Within r2SCAN+rVV10, HgAs2 (I4122) is found to have a DOS at EF with SOC of 0.10 per eV per atom.

Within DFT (r2SCAN), LiPaIr (P4/nmm, no. 129) is found to have a DOS at EF with SOC of 0.51 per eV per atom.

Y6Fe2Sn (Immm, no. 71) was studied in DFT (r2SCAN), where its DOS at EF with SOC equals 0.76 per eV per atom.

Within DFT (r2SCAN), SrMgAuSn2 (I-4m2) is found to have a DOS at EF with SOC of 0.22 per eV per atom.